Simulation summary

BaO6PaU (No. 163)
functional: r²SCAN
magnetic moment: 0.11 μB per atom

Fe5Pd (No. 129)
functional: r²SCAN
magnetic moment: 2.32 μB per atom

Al2Co2Ti (No. 160)
functional: optPBE-vdW
magnetic moment: 0.22 μB per atom

Ti8O13 (P-1)
functional: r²SCAN
magnetic moment: 0.00 μB per atom

CrVS3 (P21/m)
functional: r²SCAN
magnetic moment: 0.00 μB per atom

CuNi (No. 156)
functional: DFT-LDA
magnetic moment: 0.19 μB per atom

Nb5Si4 (No. 92)
functional: r²SCAN
magnetic moment: 0.00 μB per atom

F6FrRu (No. 166)
functional: optB86b-vdW
magnetic moment: 0.38 μB per atom

Ca2CoO3 (Immm)
functional: vdW-DF2
magnetic moment: 0.17 μB per atom

O5PPu (No. 62)
functional: r2SCAN+U
magnetic moment: 0.00 μB per atom

F12S2Si (No. 58)
functional: r2SCAN+rVV10
magnetic moment: 0.00 μB per atom

PuAl3 (R-3m)
functional: r²SCAN
magnetic moment: 0.00 μB per atom